Hg(CF3SO3)2·2H2O (space group P-1)
functional: r2SCAN+rVV10
average atomic basin volume of mercury from Bader analysis: 18.9 Å³
average atomic basin volume of hydrogen from Bader analysis: 1.6 Å³
average atomic basin volume of carbon from Bader analysis: 3.2 Å³
average atomic basin volume of sulfur from Bader analysis: 4.9 Å³
average atomic basin volume of oxygen from Bader analysis: 16.6 Å³
average atomic basin volume of fluorine from Bader analysis: 14.8 Å³

tetragonal VMnB4 (space group I-4m2)
functional: DFT-r2SCAN
average atomic basin volume of vanadium from Bader analysis: 8.0 Å³
average atomic basin volume of manganese from Bader analysis: 8.3 Å³
average atomic basin volume of boron from Bader analysis: 7.7 Å³

tetragonal NbV2Fe3 (space group P4/mmm)
functional: DFT-r2SCAN
average atomic basin volume of niobium from Bader analysis: 14.9 Å³
average atomic basin volume of vanadium from Bader analysis: 10.6 Å³
average atomic basin volume of iron from Bader analysis: 14.5 Å³

orthorhombic Fe5Ni6Ga (space group Immm)
functional: DFT-r2SCAN
average atomic basin volume of iron from Bader analysis: 10.7 Å³
average atomic basin volume of nickel from Bader analysis: 11.8 Å³
average atomic basin volume of gallium from Bader analysis: 11.7 Å³